Q: What does PET-OMAD-S (machine-learned potential) give for CsCl-type RuSi in Pm-3m?
A: The conventional cell volume (Z = 1) is 24.61 Å³.

Q: What does PET-OMat-S (machine-learned potential) give for Nd2MnReSn2 in P-4m2?
A: The conventional cell volume (Z = 1) is 145.8 Å³.